| Crystal | Symmetry | Theory | Result |
|---|---|---|---|
| Y2RhAu3Ga4 | P-4m2 | DFT (r2SCAN) | number of 4s electrons per gallium atom in filled states 1.2; occupied Ga 4s band center relative to the Fermi level -6.98 eV; number of 4p electrons per gallium atom in filled states 2.4; occupied Ga 4p band center relative to the Fermi level -3.44 eV |
| Mn16GeC4 | C2/m | DFT (r2SCAN) | number of 3d electrons per manganese atom in filled states 5.6; occupied Mn 3d band center relative to the Fermi level -2.93 eV; number of 4s electrons per germanium atom in filled states 1.5; occupied Ge 4s band center relative to the Fermi level -10.08 eV; number of 4p electrons per germanium atom in filled states 3.5; occupied Ge 4p band center relative to the Fermi level -4.33 eV |
| Pa4H15 | I-43d | DFT (r2SCAN) | number of 6d electrons per protactinium atom in filled states 2.5; occupied Pa 6d band center relative to the Fermi level -5.10 eV; number of 5f electrons per protactinium atom in filled states 1.8; occupied Pa 5f band center relative to the Fermi level -1.61 eV; number of 1s electrons per hydrogen atom in filled states 1.0; occupied H 1s band center relative to the Fermi level -4.91 eV |
| Ba3SrMo2O9 | P-3m1 | r2SCAN+U | number of 5p electrons per barium atom in filled states 5.9; mean energy of the filled barium 5p states measured from the valence band edge -12.63 eV; number of 4d electrons per molybdenum atom in filled states 3.5; mean energy of the filled molybdenum 4d states measured from the valence band edge -4.97 eV; number of 2p electrons per oxygen atom in filled states 5.0; mean energy of the filled oxygen 2p states measured from the valence band edge -3.61 eV |